Computed values

With r²SCAN+rVV10, we obtain for Mo2Sb3P2 (Amm2) a total magnetic moment per formula unit of 0.00 μB.
With r2SCAN, we obtain for CsPd(SO4)2 (P-1) a magnetic moment per formula unit of 1.00 μB.
With r²SCAN+U, we obtain for the gallium titanium oxide GaTiO3 (C2) a total magnetic moment per formula unit of 0.00 μB.
With r²SCAN+U, we obtain for the iron protactinium vanadium oxide FePaV2O6 (P1) a magnetic moment of 0.00 μB per formula unit.
With HSE06, we obtain for the iron scandium oxide Fe3ScO6 (C2/c) a magnetic moment of 0.00 μB/formula unit.
With PBE, we obtain for Mn2ZnGa intermetallic (P4/mmm) a total magnetic moment of 5.37 μB per formula unit.
Calculations on the yttrium scandium oxide Y2Sc3O7 (C2/m) with r2SCAN yield a total spin moment of 0.00 μB per formula unit.
Calculations on Sc2CuAl3 intermetallic (R-3m) with r2SCAN (remark: the magnetic order is undecided) yield a net magnetic moment of 0.00 μB/formula unit.